Calculated properties

We ran DFT (r2SCAN) on NaAuHfF6 (space group P-6) and found that its mass per unit volume is 7.74 g/cc and its E$_{coh}$ per atom is 4.78 eV/atom.
When CuZn2AlS4 (space group Pmn21) is calculated with DFT (r2SCAN), the mass per unit volume is 3.82 g/cc, the energy above the convex hull of competing phases is 5 meV per atom and the E$_{coh}$ per atom is 3.75 eV/atom.
When AgBa$_{6}$InN$_{2}$ (space group Cm) is calculated with DFT (r2SCAN), the mass per unit volume is 5.00 g/cc, the E$_{coh}$ per atom is 3.23 eV/atom and the DOS at E$_{F}$ is 0.524 per eV per atom.
We ran DFT (r2SCAN) on CHf$_{5}$Sn$_{3}$ (space group P6$_{3}$/mcm) and found that its mass per unit volume is 11.96 g/cc, its energy above the convex hull of competing phases is -2 meV per atom, its E$_{coh}$ per atom is 6.08 eV/atom and its DOS at E$_{F}$ is 0.56 per eV per atom.
When Co1 Li1 O7 P2 (space group P2_1, monoclinic) is calculated with r²SCAN+U, the mass per unit volume is 3.13 g/cc and the energy above the convex hull of competing phases is 6 meV per atom.
When In$_{2}$LiP$_{2}$ (space group R$\bar{3}$m) is calculated with r²SCAN+rVV10, the mass per unit volume is 4.36 g/cc and the E$_{coh}$ per atom is 3.24 eV/atom.
When Be$_{3}$Rh (space group I4/mmm) is calculated with DFT (r2SCAN), the mass per unit volume is 5.68 g/cc and the DOS at E$_{F}$ is 0.242 per eV per atom.
When CsLi4Cl5 (space group Pmc21) is calculated with DFT (r2SCAN), the mass per unit volume is 2.39 g/cc, the energy above the convex hull of competing phases is 13 meV per atom and the E$_{coh}$ per atom is 3.45 eV/atom.